First-principles data

V2IrB2 (Pnnm)
functional: r2SCAN meta-GGA
unit cell volume: 202.4 Å³
number of atoms in the cell: 20
volume per atom: 10.12 Å³

Bi2S2Se (Immm)
functional: DFT (PBEsol)
unit cell volume: 294.6 Å³
number of atoms in the cell: 10

Ta5Mo2 (I4/mmm)
functional: r2SCAN meta-GGA
unit cell volume: 241.3 Å³
number of formula units Z: 2

Cd4SeS3 (P-43m)
functional: PET-MAD-S 1.6+D3(BJ) (machine-learned potential)
unit cell volume (8 atoms): 206.3 Å³
volume per atom: 25.79 Å³